Formula & Space group & Case & Functional & Remark & Final-state energy for CH$_4$ dissociation onto adjacent sites (r2SCAN) [eV] \\
\hline
Ba$_3$ZrTi$_2$N$_6$ & No. 59 & (001) surface plane & r2SCAN & on (001), C next to Ba, H to N & -0.01 \\
Rh$_5$Ge$_3$ & No. 55 & (041) surface plane & r2SCAN & on (041), nearest to Rh & -0.13 \\